| Crystal | Symmetry | Case | Method | Formation energy [eV/atom] |
|---|---|---|---|---|
| Ga1 La1 Te2 | P21/m | - | r²SCAN+rVV10 | -1.26 |
| Ti3C2Ta | P63/mmc | - | GGA-PBEsol | -0.63 |
| BaSrCoGe | Pm | 2 + 2 superlattice | GGA-PBEsol | -0.25 |
| BaZn4GeAs2 | P4/mmm | - | r²SCAN | -0.47 |